Simulation summary

According to PBEsol+D3, Sb₂S₂Te (space group #166) has a K0 of 56 GPa.
According to r²SCAN, TiAu₂ (space group #139) (no spin) has a K0 of 170 GPa.
According to r²SCAN, Y2RhIr3P4 (space group P-4m2) has a K0 of 194 GPa.
At the r²SCAN level, Pt5SnSi (space group P4/mmm) shows a K0 of 224 GPa.
According to r²SCAN, NaBa3Nd3Si6O20 (space group Ama2) has a K0 of 92 GPa.
According to r²SCAN, ZrNb2P (space group Cmcm) has a K0 of 172 GPa.
At the r²SCAN level, ZrNb₃Fe₈ (space group #160) shows a K0 of 160 GPa.
At the r²SCAN level, HfCu₂P₂ (space group #164) shows a K0 of 140 GPa.
According to r2SCAN+rVV10, MgPtTe₂ (space group #71) has a K0 of 30 GPa.
According to r²SCAN, Pd2CuZn (space group P4/mmm) has a K0 of 169 GPa.
At the r²SCAN level, Y₆CoSe₅ (space group #12) shows a K0 of 67 GPa.
According to PBEsol, CdHg₂SeTe₂ (space group #119) has a K0 of 44 GPa.
At the r2SCAN+rVV10 level, Rb5OIBr2 (space group Immm) shows a K0 of 15 GPa.
At the r²SCAN level, HgGa₂SiAs₄ (space group #121) shows a K0 of 70 GPa.
According to r²SCAN, La₈PdAl₂ (space group #12) has a K0 of 38 GPa.
According to HSE06, HfVAl₂ (space group #123) has a K0 of 130 GPa.